{"formula": "cubic ordered MgTe0.25Se0.75", "sg": "P-43m, #215", "xc": "PBEsol", "optical anisotropy Δn (n_e − n_o)": 0.000}